* GeBi2S2Te2 (Pmm2), at 1 GPa: r2SCAN first-shell S bond distance (max.) 3.062 Å, ΔV/V_0 -3.607 %